Simulation summary

Formula; Space group; Functional; Remark; Result
In4AsP3; P-43m, #215; r²SCAN; -; "Frohlich binding (hole) 10 meV; Frohlich binding (electron) 4 meV"
SrLi2Pt intermetallic; Cmcm, #63; PET-OMat-S (machine-learned potential); without LO-TO splitting; highest zone-center phonon 386 cm⁻¹